| compound | symmetry | theory | result |
|---|---|---|---|
| tetragonal lead titanium oxide | - | r²SCAN | cell volume V (5 atoms) 66.22 Å³; volume per atom 13.24 Å³ |
| monoclinic KLaSiSe2S2 | P2_1, no. 4 | HSE06 | volume of the unit cell 399.8 Å³; number of formula units Z 2 |
| trigonal InGa2Al3As6 | P3m1, no. 156 | rSCAN | volume of the conventional unit cell 285.1 Å³; number of formula units Z 1 |
| monoclinic SnGe3Si2N8 | Pm, no. 6 | PET-MAD-S 1.6 (machine-learned potential) | unit-cell volume 172.2 Å³; number of formula units Z 1; volume per atom 12.30 Å³ |
| trigonal InBN2 | P3m1, no. 156 | PBEsol | conventional cell volume (4 atoms) 41.54 Å³ |
| Mn2Rh3Ga2As | Pbam | PBE | unit cell volume 226.2 Å³; number of formula units Z 2 |
| tetragonal In3As2N | I-4m2, no. 119 | PET-OMAD-S (machine-learned potential) | unit-cell volume 280.0 Å³; number of atoms in the cell 12 |
| cubic ScHfGa4 | F-43m, no. 216 | PBEsol | cell volume 397.7 Å³; number of formula units Z 4 |
| cubic strontium zirconium oxide | - | PBEsol | cell volume V (5 atoms) 70.63 Å³ |
| tetragonal UCuP2 | I4/mmm, no. 139 | HSE06 | volume of the conventional unit cell 271.2 Å³; number of atoms in the cell 16; volume per atom 16.95 Å³ |
| orthorhombic LiCu2AlP2 | Ibam, no. 72 | vdW-DF3-opt2 | unit-cell volume (Z = 4) 424.3 Å³ |
| cubic TiGeO4 | F-43m, no. 216 | LDA | unit cell volume 524.5 Å³; number of formula units Z 4; volume per atom 21.85 Å³ |